## hexagonal LiAu<sub>3</sub>Sn<sub>4</sub> (P6<sub>3</sub>mc)
DFT-r2SCAN results
plasma frequency ω<sub>p</sub>: 4.64 eV
root-mean-square Fermi velocity: 8.50 ×10⁵ m/s
ρλ: 20.0 ×10⁻¹⁶ Ω m²
lowest plasma frequency ω<sub>p</sub>: 3.58 eV
highest plasma frequency ω<sub>p</sub> in any direction: 5.09 eV
ρ<sub>0λ</sub> along the best axis: 16.5 ×10⁻¹⁶ Ω m²